formula	space group	case	functional	remark	result
LaCu2Zn4	I4/mmm	(101) surface, 8.0 Å film	HSEsol	-	near-Fermi-level density of states (DOS, window half-width ≈ 0.2 eV) 0.449 states/eV per atom
SnSe<sub>2</sub> (0001) (P-3m1) contacted by TaO<sub>2</sub> (100) (P4<sub>2</sub>/mnm)	-	-	r²SCAN+rVV10 with HSE06 band edges	this method failed a lab check: a barrier's change between two metals on one substrate	n-SBH 0.132 eV; p-SBH 1.14 eV
tetragonal AlZr<sub>2</sub>Sc	I4/mmm, tetragonal	-	r2SCAN meta-GGA	-	mean atomic volume 21.2 Å³ per atom
monoclinic GaLaSe<sub>2</sub>	Cm, monoclinic	-	r2SCAN meta-GGA	-	Kurtz–Perry effective second-harmonic generation coefficient d<sub>KP</sub> 37.0 pm/V; maximum second-order NLO coefficient d for co-polarized fundamental and SH waves 54.5 pm/V; Miller δ 0.032 pm/V
orthorhombic V<sub>2</sub>NbTi<sub>2</sub>B<sub>6</sub>	Cmmm, orthorhombic	-	r2SCAN meta-GGA	-	ε′(633 nm) 3.6; ε<sub>2</sub> at 633 nm 22
tetragonal InLa<sub>2</sub>CaN	P4/mmm, tetragonal	-	r²SCAN+rVV10	-	partial DOS of Ca 3d states at E<sub>F</sub> per eV and Ca atom 0.15; partial DOS of La 5d states at E<sub>F</sub> per eV and La atom 0.38; partial DOS of La 4f states at E<sub>F</sub> per eV and La atom 0.027; partial DOS of In 5s states at E<sub>F</sub> per eV and In atom 0.007; partial DOS of In 5p states at E<sub>F</sub> per eV and In atom 0.42; partial DOS of N 2p states at E<sub>F</sub> per eV and N atom 0.016
orthorhombic AlFeSc	Cmcm, orthorhombic	-	r2SCAN meta-GGA	-	hyperbolic bandwidth 0.00 eV; CIE 1976 a,b chroma 4; L* value 78; CIELAB a* 0.00; yellowness (b*) 4; smallest principal plasma frequency ħω_p 2.46 eV
Bi4Se3S3	Pmc21	electrons	HSE06 + spin-orbit coupling	-	absolute Seebeck coefficient S(T = 900 K) at doping level N = 1e+18 cm⁻³ -599 μV/K; absolute Seebeck coefficient S(T = 900 K) at doping level N = 1e+19 cm⁻³ -418 μV/K; absolute Seebeck coefficient S(T = 900 K) at doping level N = 1e+20 cm⁻³ -224 μV/K; absolute Seebeck coefficient S(T = 900 K) at doping level N = 1e+21 cm⁻³ -69 μV/K
rhombohedral Te<sub>4</sub>O<sub>9</sub>	R-3, rhombohedral	C-on-O substitution, at (0.03, 0.77, 0.55), Wyckoff 18f, μ<sub>i</sub> from equilibrium with the crystal's decomposition phases	r²SCAN+rVV10 with HSE06 band edges	further charges may be stable	formation energy ΔE<sub>f</sub> with the Fermi level at the center of the bandgap 5.74 eV
YbIrGe	Pnma	-	r2SCAN meta-GGA	-	interband imaginary permittivity ε″ at 0.5 eV 61; interband imaginary permittivity ε″ at 0.75 eV 35; interband imaginary permittivity ε″ at 1 eV 28; interband imaginary permittivity ε″ at 1.25 eV 23; interband imaginary permittivity ε″ at 1.5 eV 20; interband imaginary permittivity ε″ at 2 eV 15
orthorhombic Pd<sub>3</sub>Nb<sub>2</sub>Se<sub>8</sub>	Pbam, orthorhombic	-	HSE06 hybrid DFT	-	calculated E<sub>g</sub> 0.91 eV
monoclinic Ir<sub>2</sub>Ca<sub>2</sub>Ge	C2/c, monoclinic	-	r2SCAN meta-GGA	-	mean Bader effective charge Q<sub>B</sub> of Ca 1.37 e; mean Bader effective charge Q<sub>B</sub> of Ir -1.37 e; mean Bader effective charge Q<sub>B</sub> of Ge -0.01 e